First-principles data

Task: estimate the AMSET without the carriers' screening of phonons (r²SCAN's bands fitted to HSE06's, with spin-orbit coupling) result for trigonal Na2CdTeS in P3m1.
Answer: AMSET-calculated hole mobility μ_h at 600 K 7 cm2/V·s, (S²σ)_max for hole doping (AMSET, T = 600 K) 3.4 μW/(cm K²), AMSET thermopower at 600 K for 10¹⁹ cm⁻³ hole doping 357 μV/K, peak p-type ZT at 600 K with an assumed lattice thermal conductivity 0.17, μ_h (AMSET, 600 K, second-best axis) 11 cm2/V·s and Fröhlich scattering rate for holes in the pristine material at 600 K 349.6 per ps

Q: What does AMSET without the carriers' screening of phonons (r²SCAN's bands fitted to HSE06's, with spin-orbit coupling) give for orthorhombic Zn2AuInTe4 in Pmn2_1?
A: The AMSET-calculated hole mobility μ_h at 600 K is 36 cm2/V·s, the (S²σ)_max for hole doping (AMSET, T = 600 K) is 13.3 μW/(cm K²), the AMSET thermopower at 600 K for 10¹⁹ cm⁻³ hole doping is 342 μV/K, the peak p-type ZT at 600 K with an assumed lattice thermal conductivity is 0.51, the μ_h (AMSET, 600 K, second-best axis) is 33 cm2/V·s and the Fröhlich scattering rate for holes in the pristine material at 600 K is 81.3 per ps.

Q: What does AMSET without the carriers' screening of phonons (r²SCAN's bands fitted to HSE06's, without spin-orbit coupling) give for tetragonal Ba4Bi2O in I4mm (temperature: 600, bands: hse06, carriers: holes, doping: 19)?
A: The AMSET-calculated hole mobility μ_h at 600 K is 18 cm2/V·s, the μ_h (AMSET, 600 K, second-best axis) is 27 cm2/V·s, the ratio of POP to total scattering rate for holes in the pristine crystal at T = 600 K is 97 %, the Fröhlich scattering rate for holes in the pristine material at 600 K is 238.3 per ps, the hole mobility at p = 10¹⁹ cm⁻³ and 600 K (AMSET) is 18 cm2/V·s and the σ (p = 10¹⁹ cm⁻³, 600 K, AMSET) is 28 S/cm.